Computed values

compound, space group, system, theory, theoretical energy gap [eV]
LiScIrAs, No. 216, -, r2SCAN, 0.00
CuAl5S8, No. 111, -, an optimally tuned hybrid with spin-orbit coupling, 3.27
AlB2N3, No. 44, at a pressure of 4 GPa, MN15, 6.09
TiTa2AlC2, No. 194, same cell size and shape as TiMo2AlC2, HSE06, 0.00
Fr2BiH, No. 107, -, HSE06, 0.86
PtPd3, Cmmm, -, r2SCAN, 0.00
LiGdUF8, No. 82, -, HSE06, 3.46
Na2Mo2O7, Cmce, -, HSE06, 4.58
NiInZrS3, P21/m, -, HSE06, 0.00
Hf5TiMo2C4N4, C2, -, r2SCAN, 0.00
Y2VMoSi2C, No. 8, -, r2SCAN, 0.00
Sr2MgSbO6, No. 148, -, r2SCAN, 0.00